Simulation summary

## rhombohedral Ba6Sr8Ca in R-3
DFT (r2SCAN) results
volume of the conventional unit cell (hexagonal axes, 45 atoms): 2728 Å³
volume per atom: 60.63 Å³

## monoclinic Ba2YAlO5 in P21/m
DFT (r2SCAN) results
volume of the conventional unit cell: 289.1 Å³
number of formula units Z: 2

## tetragonal Hg2Ga4GeSiP8 in P-42m
hybrid DFT (HSE06) results
volume of the conventional unit cell: 336.5 Å³
number of formula units Z: 1

## rhombohedral In2Al5As4Sb3 in R3m
DFT (r2SCAN) results
volume of the conventional unit cell (hexagonal axes, Z = 3): 1139 Å³

## monoclinic InSb3Te6 in Cm
DFT (LDA) results
volume of the conventional unit cell (Z = 2): 616.7 Å³
volume per atom: 30.83 Å³

## orthorhombic Ti2CoRuGe2 in Pmc21
DFT (r2SCAN) results
volume of the conventional unit cell: 172.8 Å³
number of atoms in the cell: 12
volume per atom: 14.40 Å³

## TiMo4As4 in Cm
DFT (r2SCAN) results
volume of the conventional unit cell (18 atoms): 307.3 Å³

## rhombohedral HgZnTe2 in R3m
Stillinger-Weber (force field) results
volume of the conventional unit cell (hexagonal axes): 370.6 Å³
number of formula units Z: 3